Calculated properties

formula  symmetry  method  permittivity at 633 nm (ε1)  permittivity at 633 nm (ε2)
MgAg4Sn  C2/m  r2SCAN  -22  18
Ba6AuZn5  Cmmm  r2SCAN  -1.8  11
BaPF  Cmcm  r2SCAN  0.94  0.38
Ba4InI2Br  P2/m  r²SCAN+rVV10  1.1  4.6
Sr2PdIn3  P6_3/mmc  r2SCAN  -5.9  12
Y3Zn4Al2  C2/m  r2SCAN  -5.3  11
Tl2AgHg2Br8  C2/m  r²SCAN+rVV10  5.3  1.1
Y4Te3S  R-3m  r²SCAN+rVV10  -3.1  3.5